{"compound": "Ga₂Ru₂NaC", "space_group": "P4/mmm", "method": "r2SCAN meta-GGA", "shear modulus μ [GPa]": 72, "Young's modulus of elasticity [GPa]": 184}